Simulation summary

- orthorhombic PdIr3La4 [Pmm2, No. 25]: DFT (r2SCAN) total DOS at the Fermi energy calculated with SOC 0.38 per eV per atom
- orthorhombic PtPdSi [Pnma, No. 62]: DFT (r2SCAN) total DOS at the Fermi energy calculated with SOC 0.18 per eV per atom
- BaCuSb2 [P4/nmm]: r²SCAN+rVV10 total DOS at the Fermi energy calculated with SOC 0.53 per eV per atom
- tetragonal IrRh3Ca2P4 [P-4m2, No. 115]: DFT (r2SCAN) total DOS at the Fermi energy calculated with SOC 0.33 per eV per atom, atomisation energy per atom including spin-orbit effects 4.98 eV/atom
- tetragonal Pt4Sr2Ge3Si [P-4m2, No. 115]: DFT (r2SCAN) total DOS at the Fermi energy calculated with SOC 0.42 per eV per atom
- hexagonal Co6HfSi6 [P6/mmm, No. 191]: DFT (r2SCAN) total DOS at the Fermi energy calculated with SOC 0.50 per eV per atom, atomisation energy per atom including spin-orbit effects 5.19 eV/atom
- tetragonal SnVSc [P4/nmm, No. 129]: DFT (r2SCAN) total DOS at the Fermi energy calculated with SOC 0.84 per eV per atom
- tetragonal AmFrTe4 [P4/nbm, No. 125]: r²SCAN+rVV10 total DOS at the Fermi energy calculated with SOC 0.88 per eV per atom
- trigonal Al2Cu3NiHf2 [P3m1, No. 156]: DFT (r2SCAN) total DOS at the Fermi energy calculated with SOC 0.34 per eV per atom, atomisation energy per atom including spin-orbit effects 4.87 eV/atom
- trigonal Cu2PtMg3 [P-3m1, No. 164]: DFT (r2SCAN) total DOS at the Fermi energy calculated with SOC 0.32 per eV per atom, atomisation energy per atom including spin-orbit effects 3.37 eV/atom
- InHf2Te4 [P2/m]: r²SCAN+rVV10 total DOS at the Fermi energy calculated with SOC 0.38 per eV per atom
- orthorhombic SnNiTb [Pnma, No. 62]: DFT (r2SCAN) total DOS at the Fermi energy calculated with SOC 0.57 per eV per atom